DFT results

r²SCAN+rVV10 gives Tl2Pu2TeSe6 [No. 12] a volume of 31.2 Å³ per atom. PBEsol+DMFT predicts that Cr9Li2Si16 [No. 5] (middle impurity pair) has a largest lasting moment of a d shell in the paramagnet of 0.388 μB and a largest instantaneous moment of a d shell of 1.916 μB. PET-OMat-S (machine-learned potential) gives CaLaCo4As4 [P4/mmm] a lowest optical phonon at the zone centre (negative if imaginary) of 60.22 cm⁻¹. DFT (r2SCAN) gives YTi2Si4 [Immm] an electrons per atom (filled shells, Y 4d) of 2.5, a band centre from the Fermi level (filled shells, Y 4d) of -3.30 eV, an electrons per atom (filled shells, Ti 3d) of 3.1, a band centre from the Fermi level (filled shells, Ti 3d) of -2.02 eV, an electrons per atom (filled shells, Si 3p) of 3.0 and a band centre from the Fermi level (filled shells, Si 3p) of -4.26 eV. r²SCAN+rVV10 predicts that the hexagonal MoP(10-11)/hexagonal NbB2(10-11) interface, fit 2 has a work of separation of 4.69 J/m², a shortest distance across of 2.34 Å and a contact potential of 0.270 eV. PBEsol+U predicts that Y4MgCr3O12 [No. 2] has an electronic permittivity of 6.28, an ionic permittivity of 14.8, a refractive index of 2.51, a birefringence of 0.283, a reflectance below the gap of 0.185 and an electronic polarisability of 33.0 Å³ per formula unit. DFT (r2SCAN) predicts that Cu2HfTe3 [No. 12] has a theoretical least direct gap with spin-orbit coupling of 0.33 eV. DFT (r2SCAN) gives the (01-12) surface of CoGa4 [R-3m] (ending in 2 Ga over Co) a work function of 4.24 eV.